DFT-r2SCAN predicts that Ca2Pd5Al2Sn (space group P4/mbm) has a unit cell volume (Z = 2) of 365.8 Å³. HSE06+D3 predicts that hexagonal Cs₃PtGa₂Sb₃ (space group P6̄2m) has a unit cell volume (Z = 1) of 307.7 Å³ and a volume per atom of 34.19 Å³. r²SCAN-L predicts that orthorhombic ScTiRu (space group Pmmm) has a unit cell volume (12 atoms) of 205.6 Å³ and a volume per atom of 17.14 Å³. PET-MAD-S 1.6 (machine-learned potential) gives SiSn (space group Pmma) a unit cell volume (4 atoms) of 108.1 Å³ and a volume per atom of 27.02 Å³. r²SCANh predicts that triclinic AuZn₁₆Ge₈Si₈As₃₁ (space group P1) has a unit cell volume (64 atoms) of 1402 Å³. DFT-PBEsol predicts that rhombohedral AgIn₂H₇ (space group R3̄m) has a unit cell volume (hexagonal axes) of 324.3 Å³, a number of atoms in the cell of 30 and a volume per atom of 10.81 Å³. r²SCAN+U predicts that monoclinic Zn₂CoF₆ (space group C2) has a unit cell volume of 461.9 Å³, a number of formula units Z of 4 and a volume per atom of 12.83 Å³. DFT-PBEsol predicts that trigonal Fe₃Pt₂Ni₅ (space group P3m1) has a unit cell volume (10 atoms) of 118.9 Å³. DFT-PBE gives HfZrO₄ (space group P4̄m2) a unit cell volume of 67.74 Å³, a number of atoms in the cell of 6 and a volume per atom of 11.29 Å³. GFN1-xTB (tight binding) gives monoclinic Ge₇Sn (space group Cm) a unit cell volume (16 atoms) of 402.8 Å³. DFT-r2SCAN gives GdRuGa3 (space group Pm-3m) a unit cell volume of 264.0 Å³ and a number of atoms in the cell of 15. DFT-r2SCAN gives tetragonal HfOs₂IrB (space group P4/mmm) a unit cell volume (Z = 1) of 69.70 Å³. DFT-PBEsol gives orthorhombic Ca₂H₃F (space group Pmc2₁) a unit cell volume (Z = 2) of 143.4 Å³ and a volume per atom of 11.95 Å³. DFT-PBEsol predicts that cubic Pd₇Ir (space group Fm3̄m) has a unit cell volume of 462.2 Å³, a number of atoms in the cell of 32 and a volume per atom of 14.44 Å³. r²SCAN+U predicts that La5Mo2O12 (space group C2) has a unit cell volume of 590.1 Å³ and a number of formula units Z of 2. DFT-r2SCAN predicts that orthorhombic Sr₂CaIr (space group Pnma) has a unit cell volume (Z = 4) of 537.7 Å³ and a volume per atom of 33.61 Å³. DFT-PBEsol predicts that rhombohedral Y₂Ga₂Se (space group R3̄m) has a unit cell volume (hexagonal axes, 15 atoms) of 322.8 Å³. r²SCAN+U+rVV10 predicts that cubic BiCu₃Co₄O₁₂ (space group Im3̄) has a unit cell volume of 363.6 Å³, a number of formula units Z of 2 and a volume per atom of 9.090 Å³. DFT-HSE06 gives tetragonal LiAgGa₂Te₄ (space group I4̄) a unit cell volume (16 atoms) of 485.9 Å³. PET-OMAD-S (machine-learned potential) gives NaAlSe2 (space group I-42d) a unit cell volume (16 atoms) of 413.0 Å³. PET-OMat-S (machine-learned potential) gives ScInN2 (space group Cmmm) a unit cell volume of 295.4 Å³ and a number of formula units Z of 6. DFT-r2SCAN predicts that monoclinic In₃GaSb₄ (space group Pm) has a unit cell volume of 268.8 Å³ and a number of formula units Z of 1. DFT-r2SCAN gives Pd a unit cell volume (4 atoms) of 59.93 Å³ and a volume per atom of 14.98 Å³. DFT-PBEsol predicts that monoclinic SnPb₃Si₄C₅Ge₃ (space group Pm) has a unit cell volume of 285.0 Å³, a number of atoms in the cell of 16 and a volume per atom of 17.81 Å³. DFT-r2SCAN gives monoclinic Sc₃AsSe₂ (space group C2/c) a unit cell volume of 490.8 Å³, a number of atoms in the cell of 24 and a volume per atom of 20.45 Å³. MACE-MPA-0 (machine-learned potential) gives Ca2LaYGa4Si3Ge (space group Cm) a unit cell volume of 528.0 Å³ and a number of atoms in the cell of 24. DFT-r2SCAN predicts that trigonal SrMgAg₂Zn₂ (space group P3̄m1) has a unit cell volume of 130.1 Å³ and a number of atoms in the cell of 6. rigid-ion Morse (force field) gives monoclinic GeSi₃O₈ (space group C2) a unit cell volume of 347.6 Å³ and a number of formula units Z of 2. r²SCAN+D3(BJ) gives tetragonal BaAgPO₄ (space group I4̄) a unit cell volume of 258.7 Å³ and a number of formula units Z of 2. DFT-PBE predicts that cubic Sc₄Pt₇Ga₆ (space group Im3̄m) has a unit cell volume of 571.2 Å³ and a number of formula units Z of 2. CHGNet 0.3.0 (machine-learned potential) gives BaIrO3 (space group Pm-3m) a unit cell volume (5 atoms) of 68.15 Å³. MACE-MPA-0 (machine-learned potential) gives Sc4MgZnS8 (space group F-43m) a unit cell volume of 1203 Å³, a number of formula units Z of 4 and a volume per atom of 21.48 Å³.